At the PET-OMat-S (machine-learned potential) level, MoRh (P4/mmm) shows a volume of the unit cell (2 atoms) of 29.47 Å³.

According to MEAM (force field), W6Ni7 (R-3m) has a volume of the unit cell (hexagonal axes) of 484.8 Å³, a number of atoms in the cell of 39 and a volume per atom of 12.43 Å³.

According to r2SCAN+SOC, monoclinic AlCu (Cm) has a volume of the unit cell (12 atoms) of 157.5 Å³.

According to PET-OMAD-S (machine-learned potential), tetragonal IrRhIn4 (P4/mmm) has a volume of the unit cell (6 atoms) of 125.9 Å³.

At the AM05 level, orthorhombic C3Si2 (Imma) shows a volume of the unit cell of 191.9 Å³, a number of formula units Z of 4 and a volume per atom of 9.596 Å³.

At the DFT (r2SCAN) level, rhombohedral Al7PAs2Sb4 (R3m) shows a volume of the unit cell (hexagonal axes) of 1101 Å³, a number of formula units Z of 3 and a volume per atom of 26.22 Å³.

At the DFT (r2SCAN) level, orthorhombic Co5Ti (Amm2) (remark: doubtful) shows a volume of the unit cell of 136.0 Å³ and a number of atoms in the cell of 12.

According to DFT (r2SCAN), monoclinic Li3NbO4 (P2/c) has a volume of the unit cell of 148.5 Å³ and a number of atoms in the cell of 16.

According to DFT (PBEsol), tetragonal AgIn3 (P4/mmm) has a volume of the unit cell (Z = 1) of 90.16 Å³.

According to MACE-MPA-0 (machine-learned potential), cubic PbRuO3 (Pm-3m) has a volume of the unit cell of 64.20 Å³ and a number of atoms in the cell of 5.

At the DFT (PBEsol) level, trigonal InAl3Sb4 (P3m1) shows a volume of the unit cell (8 atoms) of 243.5 Å³ and a volume per atom of 30.44 Å³.

At the MACE-MPA-0 (machine-learned potential) level, orthorhombic HfWO5 (Amm2) shows a volume of the unit cell (Z = 2) of 205.4 Å³ and a volume per atom of 14.67 Å³.